Simulation summary

BEEF-vdW predicts that hexagonal Ti2MoC2 (P-6m2) has an electronic density of states near the Fermi level (within about 0.2 eV) of 0.454 states/eV per atom. r2SCAN+rVV10 predicts that monoclinic C3H9ClOPdS (P21/c) has a b-axis hole mass mh,b of 5.9 m_e, a hole effective mass mh* at 2° from [100] of 7.8 m_e and a m* of holes at 2° from the normal to (001) of 19 m_e. r2SCAN meta-GGA predicts that monoclinic Ti2RuS4 (C2/m) has a Ru quadrupolar coupling constant CQ (absolute value) of 48.0 MHz and a highest Ru NQR frequency of 14.0 MHz. HSE03 predicts that a (110)-oriented tetragonal Ca3SnSe4 surface (P4/mmm) (film thickness 11.8 Å) has a calculated bandgap energy of 1.8 eV. HSE06+SOC predicts that CB electrons in rhombohedral PtTi3S8 (R-3m) has a highest power factor normalised by the relaxation time at room temperature with a Seebeck coefficient of magnitude no less than 100 microvolts per K of 8.5 ×10¹⁰ W/(m K² s). r2SCAN meta-GGA predicts that a (151)-oriented orthorhombic HfCoSi3 surface (Cmmm) (NSP calculation) has an E_vac − EF of 4.5 eV. r2SCAN meta-GGA predicts that orthorhombic RhPdGe2 (Pmn21) has a CIELAB lightness of 77, a CIELAB red-green coordinate a* of -1, a b* value of 0.00 and a C* of 1. HSE06 hybrid DFT gives trigonal Lu3C2 (P-3m1) a calculated bandgap energy of 0.0 eV. HSE06 hybrid DFT predicts that hexagonal LaLuNi4Ga2 (P-6m2) has a bulk modulus K of 96 GPa. r2SCAN meta-GGA gives tetragonal Ba2PdPt4In3 (P-4m2) a calculated band-gap energy (incl. SOC) of 0.00 eV. r2SCAN meta-GGA predicts that triclinic Pd6CuAuIn2 (P-1) (m/n superlattice, m = 2, n = 2) has an electronic density of states near the Fermi level (within about 0.4 eV) of 0.380 states/eV per atom. r2SCAN+U shifted to the HSE06 gap predicts that monoclinic Li2Mn3GaO8 (C2/m) has a calculated optical absorption onset relative to Eg of 0.44 eV, a threshold energy for direct absorption of 10 per micrometer of 4.33 eV, an α_direct at λ = 589 nm of 0.00 per μm and an ideal solar conversion efficiency of a 0.5 micron thick PV cell without phonon-assisted absorption of 6.4 %. SCAN+rVV10 gives a (001)-oriented orthorhombic BiAsS3 surface (Pnma) (film thickness 19.5 Å) (remark: doubtful: it includes the strain energy of another functional's geometry) a surface energy γ of 0.3 J/m^2. r2SCAN+rVV10 gives orthorhombic YC3N5 (Pmmn) a mass density of 3.01 g/cm³, an energy above the convex hull of competing phases of 222 meV per atom and an E_coh per atom of 6.10 eV/atom. HSE06 hybrid DFT gives tetragonal Ba5Dy8Zn4O21 (I4/m) an optical permittivity ε_opt of 3.98, a refractive index n of 1.99, an optical birefringence of 0.002, an electronic zero-frequency reflectivity R(0) of 0.110 and an electronic dipole polarizability of 64.0 Å³ per formula unit. r2SCAN+rVV10 gives cubic TaIr3(100) grown on half-Heusler TaRuSb(100) (remark: this method failed a lab check: work of separation) a work of interfacial separation of 4.02 J/m^2. DFT (PBEsol) gives tetragonal ZnTi4In5 (P4/mmm) a formation energy per atom of -0.1 eV/atom. r2SCAN+rVV10 predicts that monoclinic tin(II) diphosphate (C2/c) has a per-atom electron population of the occupied O(2p) states of 5.0 and a mean energy of the filled oxygen 2p states measured from the valence band edge of -4.53 eV. r2SCAN meta-GGA gives orthorhombic Sc6PdGa5 (Cmmm) a per-atom electron population of the occupied Ga(4p) states of 2.5 and a normalized first moment of the occupied Ga 4p projected density of states about EF of -2.62 eV. r2SCAN meta-GGA predicts that monoclinic BaAg9Zn3 (C2/m) has a cell volume per atom of 19 Å3/atom. r2SCAN meta-GGA gives triclinic Cu3Au6Ga2 (P-1) a N(EF) with SOC of 0.28 per eV per atom. r2SCAN+rVV10 gives tetragonal AgMg2AlSe4 (I-42m) a silver phonon band centre of 73 cm⁻¹, a magnesium phonon band centre of 249 cm⁻¹, an aluminum phonon band centre of 317 cm⁻¹ and a selenium phonon band centre of 144 cm⁻¹. r2SCAN+U predicts that tetragonal CrTaNbO6 (P42nm) has a per-atom electron population of the occupied Cr(3d) states of 4.1, a mean energy of the filled chromium 3d states measured from the valence band edge of -4.12 eV, a per-atom electron population of the occupied Ta(5d) states of 2.3, a mean energy of the filled tantalum 5d states measured from the valence band edge of -6.77 eV, a per-atom electron population of the occupied Nb(4d) states of 2.7 and a mean energy of the filled niobium 4d states measured from the valence band edge of -5.50 eV. r2SCAN meta-GGA predicts that rhombohedral CaVO2 (R-3m) (remark: not the ground state) has a formation energy per atom of -2.7 eV/atom.